{"formula": "orthorhombic lithium indium telluride", "sg": "#33", "xc": "r2SCAN+rVV10", "density [g/cm³]": 4.78, "decomposition energy ΔEd (compound minus competing phases) [meV/atom]": -28, "cohesive energy per atom [eV per atom]": 3.06, "experiment": "LiInTe2 (tetragonal, I-42d): density = 4.87 g/cm³"}
{"formula": "Ca3In2P4", "sg": "Pnnm", "case": "at 600 K", "xc": "DFT-r2SCAN", "median phonon MFP for thermal transport [nm]": 12, "median group velocity of heat-carrying phonons [km/s]": 2.8, "median lifetime of heat-carrying phonons [ps]": 3.8}
{"formula": "CdO", "sg": "P63/m", "xc": "DFT-r2SCAN", "energy spacing of the two uppermost valence bands [eV]": 0.17}
{"formula": "rhombohedral TiMnBr₆", "sg": "#148", "xc": "PBEsol+DMFT", "largest paramagnetic-state d-shell local moment at long times [Bohr magnetons]": 4.836, "maximum instantaneous local moment of a d shell [Bohr magnetons]": 4.852}
{"formula": "BaF₂(110) [Fm3̄m] on TiPtSn(110) [F4̄3m]", "xc": "r2SCAN+rVV10", "work per unit area to separate the interface into two free surfaces [J m⁻²]": 1.16, "minimum interfacial distance [Å]": 1.91, "interface dipole barrier [eV]": -1.52}
{"formula": "MgLuAg2", "sg": "P4/mmm", "xc": "DFT-r2SCAN", "formation energy [eV per atom]": -0.25}
{"formula": "tetragonal Zn₂CuRh₅B₂", "sg": "#127", "xc": "DFT-r2SCAN", "interband ε2 at 0.5 eV": 60, "interband ε2 at 0.75 eV": 47, "interband ε2 at 1 eV": 33, "interband ε2 at 1.25 eV": 27, "interband ε2 at 1.5 eV": 22, "interband ε2 at 2 eV": 17}
{"formula": "monoclinic Ti₂Zr₄La₂N₉", "sg": "#12", "xc": "DFT-r2SCAN", "shear modulus G [GPa]": 113, "elastic modulus (E) [GPa]": 282}
{"formula": "rhombohedral Al₄PdYGe₂", "sg": "#166", "xc": "DFT-r2SCAN", "electron occupation of the 4d subshell per yttrium atom": 2.0, "centroid of the occupied Y 4d PDOS (EF = 0) [eV]": -2.94, "electron occupation of the 4d subshell per palladium atom": 9.3, "centroid of the occupied Pd 4d PDOS (EF = 0) [eV]": -4.77, "electron occupation of the 3p subshell per aluminum atom": 2.0, "centroid of the occupied Al 3p PDOS (EF = 0) [eV]": -4.03}
{"formula": "(100) monoclinic Ca₂Ge₃O₈ surface", "sg": "#12", "case": "Ca termination above 4 O, from the bulk band edges", "xc": "DFT-HSE06", "CBM depth below vacuum [eV]": -0.89}
{"formula": "brannerite-type CdV2O6", "sg": "C2/m", "case": "interstitial O, in the growth that favours it most", "xc": "r2SCAN with HSE06 band edges", "E_f(q = +1, EF = E_VBM) [eV]": 1.20, "E_f(q = 0, EF = E_VBM) [eV]": 2.49, "E_f(q = -1, EF = E_VBM) [eV]": 6.03, "E_f(q = -2, EF = E_VBM) [eV]": 7.95}
{"formula": "tetragonal Mo₂W₂Nb₃Ta", "sg": "#107", "xc": "WC", "density of electronic states g(E) within roughly 0.4 eV on either side of the Fermi level [states/eV per atom]": 0.712}